Within DFT (LDA), wolframite-type magnesium wolframate is found to have a unit cell volume (Z = 2) of 127.0 Å³.
Within HSE06+D3, hafnium trisulphide (space group P2_1/m) is found to have a cell volume (8 atoms) of 156.4 Å³.
SmPd2Al3 (space group P6/mmm) was studied in OFR2, where its cell volume (6 atoms) equals 105.2 Å³ and its volume per atom equals 17.53 Å³.
Within r2SCAN+D3(BJ)-ATM, La2O3 (space group Pnma) is found to have a unit cell volume (20 atoms) of 314.1 Å³ and a volume per atom of 15.71 Å³.
Within DFT-r2SCAN, Ba2Nb2O7 (space group C2/m) is found to have a unit cell volume (22 atoms) of 449.1 Å³.
Within DFT (LDA), InBP2 (space group P-4m2) is found to have a unit cell volume of 68.36 Å³, a number of formula units Z of 1 and a volume per atom of 17.09 Å³.
Rb2PtTe2 (space group Immm) was studied in DFT-r2SCAN, where its cell volume equals 354.0 Å³, its number of atoms in the cell equals 10 and its volume per atom equals 35.40 Å³.
TcCuF6 (space group R-3) was studied in PET-MAD-S 1.6 (machine-learned potential), where its volume of the conventional unit cell (hexagonal axes, Z = 3) equals 290.5 Å³.